Simulation summary

At the PET-OMat-S (machine-learned potential) level, Co$_9$Rh [Amm2, #38] shows a cell volume (Z = 2) of 224.3 Å³.